Computed values

Q: What does r2SCAN give for VFe2 (I4/mmm)?
A: The convex hull distance ΔE$_{hull}$ is 0.0 meV per atom, the cohesion energy is 4.79 eV per atom, the D(E$_F$) is 0.41 per eV per atom, the Sommerfeld constant without mass enhancement is 2.91 mJ/(mol K²) and the density ρ is 7.33 g cm⁻³.

Task: estimate the r²SCAN+rVV10 result for Bi$_2$Ge$_3$Te$_6$ (R3m, rhombohedral).
Answer: convex hull distance ΔE$_{hull}$ 58 meV per atom, cohesion energy 3.05 eV per atom, D(E$_F$) 0.10 per eV per atom, Sommerfeld constant without mass enhancement 2.4 mJ/(mol K²), density ρ 6.93 g cm⁻³ and formation energy with SOC -0.088 eV per atom
In experiments on Bi2Ge3Te6 (R3m), the density is 7.15 g/cm³ (directly measured density). In experiments on Bi2Ge3Te6 (R-3m), the formation enthalpy is -0.22 eV/atom.

Q: What does r2SCAN give for GaCr$_4$V$_5$ (P4/mmm, tetragonal)?
A: The convex hull distance ΔE$_{hull}$ is 61 meV per atom, the cohesion energy is 4.06 eV per atom, the D(E$_F$) is 0.72 per eV per atom, the Sommerfeld constant without mass enhancement is 16.9 mJ/(mol K²) and the density ρ is 6.78 g cm⁻³.

Task: estimate the r2SCAN result for Y$_4$PS$_3$ (Pm-3m, cubic).
Answer: convex hull distance ΔE$_{hull}$ 1 meV per atom, cohesion energy 5.80 eV per atom, D(E$_F$) 0.38 per eV per atom, Sommerfeld constant without mass enhancement 7.20 mJ/(mol K²) and density ρ 4.66 g cm⁻³

Q: What does r2SCAN give for PdTi$_3$N (Cmcm, orthorhombic)?
A: The convex hull distance ΔE$_{hull}$ is 17 meV per atom, the cohesion energy is 5.69 eV per atom, the D(E$_F$) is 0.69 per eV per atom, the Sommerfeld constant without mass enhancement is 8.15 mJ/(mol K²) and the density ρ is 6.42 g cm⁻³.

Q: What does r2SCAN give for Ga$_4$InAu$_3$Ca$_2$ (P-4m2, tetragonal)?
A: The convex hull distance ΔE$_{hull}$ is 16 meV per atom, the cohesion energy is 3.39 eV per atom, the D(E$_F$) is 0.38 per eV per atom, the Sommerfeld constant without mass enhancement is 8.9 mJ/(mol K²), the density ρ is 8.52 g cm⁻³ and the formation energy with SOC is -0.587 eV per atom.

Q: What does r2SCAN give for AgRh$_5$Ca$_2$B$_2$ (P4/mbm, tetragonal)?
A: The convex hull distance ΔE$_{hull}$ is 75 meV per atom, the cohesion energy is 5.13 eV per atom, the D(E$_F$) is 0.40 per eV per atom, the Sommerfeld constant without mass enhancement is 9.5 mJ/(mol K²) and the density ρ is 8.33 g cm⁻³.

Task: estimate the r2SCAN result for Al$_2$AgLi$_2$ (R-3m, rhombohedral).
Answer: convex hull distance ΔE$_{hull}$ 0.0 meV per atom, cohesion energy 2.87 eV per atom, D(E$_F$) 0.17 per eV per atom, Sommerfeld constant without mass enhancement 2.00 mJ/(mol K²) and density ρ 3.84 g cm⁻³

Q: What does r2SCAN give for Al$_2$V$_8$Nb (C2/m, monoclinic)?
A: The convex hull distance ΔE$_{hull}$ is 125 meV per atom, the cohesion energy is 4.73 eV per atom, the D(E$_F$) is 0.86 per eV per atom, the Sommerfeld constant without mass enhancement is 22.3 mJ/(mol K²) and the density ρ is 5.82 g cm⁻³.

Task: estimate the r2SCAN result for Al$_3$V$_3$Ti$_2$ (Pmmm, orthorhombic).
Answer: convex hull distance ΔE$_{hull}$ 85 meV per atom, cohesion energy 4.55 eV per atom, D(E$_F$) 0.44 per eV per atom, Sommerfeld constant without mass enhancement 8.40 mJ/(mol K²) and density ρ 4.55 g cm⁻³

Q: What does r2SCAN give for TiPd4Cu5 (P-1)?
A: The convex hull distance ΔE$_{hull}$ is 52 meV per atom, the cohesion energy is 4.31 eV per atom, the D(E$_F$) is 0.41 per eV per atom, the Sommerfeld constant without mass enhancement is 9.7 mJ/(mol K²) and the density ρ is 9.89 g cm⁻³.

Q: What does r2SCAN give for Ce$_4$N$_2$S$_3$ (C2/m, monoclinic)?
A: The convex hull distance ΔE$_{hull}$ is 0.0 meV per atom, the cohesion energy is 5.98 eV per atom, the D(E$_F$) is 0.65 per eV per atom, the Sommerfeld constant without mass enhancement is 13.86 mJ/(mol K²) and the density ρ is 5.31 g cm⁻³.

Q: What does r2SCAN give for Au$_4$CuNi (C2/m, monoclinic)?
A: The convex hull distance ΔE$_{hull}$ is 89 meV per atom, the cohesion energy is 3.64 eV per atom, the D(E$_F$) is 0.36 per eV per atom, the Sommerfeld constant without mass enhancement is 5.16 mJ/(mol K²), the density ρ is 16.11 g cm⁻³ and the formation energy with SOC is 0.054 eV per atom.

Task: estimate the r2SCAN result for SrCu4Zn4 (I4/m).
Answer: convex hull distance ΔE$_{hull}$ 36 meV per atom, cohesion energy 2.72 eV per atom, D(E$_F$) 0.35 per eV per atom, Sommerfeld constant without mass enhancement 7.29 mJ/(mol K²) and density ρ 6.65 g cm⁻³

Task: estimate the r2SCAN result for Ca$_4$K$_3$F$_{12}$ (Im-3, cubic).
Answer: convex hull distance ΔE$_{hull}$ 84 meV per atom, cohesion energy 4.66 eV per atom, D(E$_F$) 0.87 per eV per atom, Sommerfeld constant without mass enhancement 39.1 mJ/(mol K²) and density ρ 2.47 g cm⁻³

Task: estimate the r²SCAN+rVV10 result for Sr8Ag2P (C2/m).
Answer: convex hull distance ΔE$_{hull}$ 90 meV per atom, cohesion energy 2.61 eV per atom, D(E$_F$) 0.63 per eV per atom, Sommerfeld constant without mass enhancement 16.3 mJ/(mol K²) and density ρ 3.21 g cm⁻³

Task: estimate the r2SCAN result for Rh$_2$Ni$_2$Fe$_3$ (C2/m, monoclinic).
Answer: convex hull distance ΔE$_{hull}$ 124 meV per atom, cohesion energy 4.95 eV per atom, D(E$_F$) 0.72 per eV per atom, Sommerfeld constant without mass enhancement 11.97 mJ/(mol K²) and density ρ 9.41 g cm⁻³

Q: What does r²SCAN+rVV10 give for PtKCl$_6$ (C2/c, monoclinic)?
A: The convex hull distance ΔE$_{hull}$ is 64 meV per atom, the cohesion energy is 2.88 eV per atom, the D(E$_F$) is 0.54 per eV per atom, the Sommerfeld constant without mass enhancement is 10.24 mJ/(mol K²), the density ρ is 3.91 g cm⁻³ and the formation energy with SOC is -1.029 eV per atom.

Q: What does r2SCAN give for Pt$_6$Ni$_3$LaCa$_2$ (R-3m, rhombohedral)?
A: The convex hull distance ΔE$_{hull}$ is 30 meV per atom, the cohesion energy is 5.46 eV per atom, the D(E$_F$) is 0.57 per eV per atom, the Sommerfeld constant without mass enhancement is 16.2 mJ/(mol K²), the density ρ is 12.54 g cm⁻³ and the formation energy with SOC is -0.772 eV per atom.

Task: estimate the r2SCAN result for Y8IrAg2 (C2/m).
Answer: convex hull distance ΔE$_{hull}$ 35 meV per atom, cohesion energy 4.47 eV per atom, D(E$_F$) 0.65 per eV per atom, Sommerfeld constant without mass enhancement 16.7 mJ/(mol K²), density ρ 6.22 g cm⁻³ and formation energy with SOC -0.303 eV per atom

Task: estimate the r2SCAN result for Ti3CuAl2N (Fd-3m).
Answer: convex hull distance ΔE$_{hull}$ 0.0 meV per atom, cohesion energy 5.20 eV per atom, D(E$_F$) 0.65 per eV per atom, Sommerfeld constant without mass enhancement 10.64 mJ/(mol K²) and density ρ 4.92 g cm⁻³

Q: What does r2SCAN give for CmPN$_3$ (P2$_1$, monoclinic)?
A: The convex hull distance ΔE$_{hull}$ is 116 meV per atom, the cohesion energy is 5.16 eV per atom, the D(E$_F$) is 0.19 per eV per atom, the Sommerfeld constant without mass enhancement is 0.53 ×10⁻⁴ k_B/K per atom, the density ρ is 8.04 g cm⁻³ and the total magnetic moment is 6 μB per formula unit.

Task: estimate the r2SCAN result for LaTiAsO (P4/nmm).
Answer: convex hull distance ΔE$_{hull}$ 68 meV per atom, cohesion energy 5.83 eV per atom, D(E$_F$) 0.54 per eV per atom, Sommerfeld constant without mass enhancement 5.08 mJ/(mol K²) and density ρ 5.88 g cm⁻³

Q: What does r2SCAN give for Al$_3$Ag$_2$ (P1, triclinic)?
A: The convex hull distance ΔE$_{hull}$ is 48 meV per atom, the cohesion energy is 3.29 eV per atom, the D(E$_F$) is 0.32 per eV per atom, the Sommerfeld constant without mass enhancement is 3.80 mJ/(mol K²) and the density ρ is 6.00 g cm⁻³.